Crystal, Symmetry, Case, Theory, Polycrystalline longitudinal sound velocity [km s⁻¹], Aggregate shear-wave velocity V_S [km s⁻¹], Debye temperature Θ_D from the average sound velocity [K]
tetragonal CsRbCaCl₂Br₂, "I4mm, tetragonal", -, PBEsol, 3.006, 1.609, 163.0
cubic trilithium tantalate, "I-43m, cubic", -, SevenNet-0 (machine-learned potential), 5.430, 3.049, 474.4
cubic Sr₂UMgO₆, "Fm-3m, cubic", -, PET-OMat-S (machine-learned potential), 5.444, 2.985, 408.4
monoclinic Ga₂AlP₂N, "Cm, monoclinic", -, r2SCAN, 7.048, 4.080, 526.1
cubic TiTaNbIr, "F-43m, cubic", -, SevenNet-0 (machine-learned potential), 4.569, 1.361, 181.2
cubic Ti₂MoAu, "Fm-3m, cubic", -, EAM (force field), 4.604, 1.977, 255.8
tetragonal CaCoAuSiGe, "P-4m2, tetragonal", 2 + 2 superlattice, PBEsol, 4.683, 2.533, 326.4